Computed values

SrAc2S2H4 in I4/mmm; HSE06; cell volume 341.8 Å³; number of atoms in the cell 18; volume per atom 18.99 Å³
ZrTiSi2 in P21/m; SevenNet-l3i5 (machine-learned potential); cell volume 132.4 Å³; number of formula units Z 2; volume per atom 16.55 Å³
erlichmanite (OsS2); PBE; cell volume 181.0 Å³; number of atoms in the cell 12; volume per atom 15.08 Å³
K2NiCl4 in P4/mmm, No. 123; PBEsol; cell volume 194.9 Å³; number of formula units Z 1
ScSiGeNbTe8 in Cm; PET-OMAD-S (machine-learned potential); cell volume (24 atoms) 653.8 Å³
NaMg2PS in P3m1, No. 156; r2SCAN; cell volume (5 atoms) 108.0 Å³
Cd3Zn2Te5 in Cm, No. 8; PET-OMAD-S (machine-learned potential); cell volume 631.9 Å³; number of formula units Z 2; volume per atom 31.59 Å³
ZrTiGe2Sb2 in P4mm, No. 99; optB86b-vdW; cell volume (6 atoms) 120.4 Å³; volume per atom 20.07 Å³
Rb4NaGeO3(NH)(NH2) in P-1; r2SCAN; cell volume (Z = 2) 483.6 Å³
ScAuIn5 in P4/mmm; N12; cell volume 161.7 Å³; number of formula units Z 1
Sc3SBr7 in P3m1, No. 156; r2SCAN+rVV10; cell volume 309.3 Å³; number of formula units Z 1
Mn2FeReO6 in P21/c, No. 14; r2SCAN+U; cell volume 215.6 Å³; number of formula units Z 2
MgZnF4 in Cmcm, No. 63; r2SCAN; cell volume (24 atoms) 305.3 Å³
V3PdSb3 in P63/mmc; r2SCAN+rVV10; cell volume 265.6 Å³; number of atoms in the cell 14; volume per atom 18.97 Å³
SrTeO3 in R3c; r2SCAN; cell volume (hexagonal axes, Z = 6) 530.4 Å³
MoPt3Cu2 in P4/mmm, No. 123; r2SCAN; cell volume 84.31 Å³; number of formula units Z 1
Rb2KBa2W2O8(AsO4) in P-1, No. 2; r2SCAN0; cell volume 819.6 Å³; number of formula units Z 2; volume per atom 20.49 Å³
Ba3SiO5 in I4/mcm, No. 140; PBEsol; cell volume 584.7 Å³; number of atoms in the cell 36
BaCu2Ga in R-3m; r2SCAN; cell volume (hexagonal axes) 269.4 Å³; number of atoms in the cell 12
FeGe2 in Pmmm, No. 47; r2SCAN; cell volume (Z = 1) 45.78 Å³
VPd12Au3 in P4/mmm; r2SCAN; cell volume (Z = 1) 244.3 Å³
ScV2Re3C4 in P63/mmc; r2SCAN; cell volume (20 atoms) 218.8 Å³
RuAl3 in P-6m2; PBEsol; cell volume (Z = 1) 60.39 Å³
In4Ga3Sb7 in R3m; PET-OMAD-S (machine-learned potential); cell volume (hexagonal axes) 1344 Å³; number of formula units Z 3; volume per atom 31.99 Å³